Computed values

tetragonal MoO6Sr2Zn, V_Mo defect by HSE06 → charge-state transition level (+4/+3) referenced to the VBM 0.36 eV, charge-state transition level (+4/+3) under the CBM 3.28 eV, charge-state transition level (-2/-6) referenced to the VBM 2.33 eV, charge-state transition level (-2/-6) under the CBM 1.31 eV
rhombohedral silver bismuth selenide (R-3m, rhombohedral), Ag_Bi defect by r2SCAN with HSE06 band edges (remark: further charges may be stable) → charge-state transition level (0/-1) referenced to the VBM 0.00 eV, charge-state transition level (0/-1) under the CBM 0.72 eV, charge-state transition level (-1/-2) referenced to the VBM 0.00 eV, charge-state transition level (-1/-2) under the CBM 0.72 eV
trigonal BaO6PdTe (P312, trigonal), Pd_Ba defect by r2SCAN with HSE06 band edges (remark: further charges may be stable) → charge-state transition level (0/-1) referenced to the VBM 2.38 eV, charge-state transition level (0/-1) under the CBM 0.94 eV, charge-state transition level (-1/-2) referenced to the VBM 2.99 eV, charge-state transition level (-1/-2) under the CBM 0.33 eV
brannerite-type ZnV2O6 (C2/m), Mo on V's site by HSE06 (remark: further charges may be stable) → charge-state transition level (+1/0) referenced to the VBM 2.85 eV, charge-state transition level (+1/0) under the CBM 0.97 eV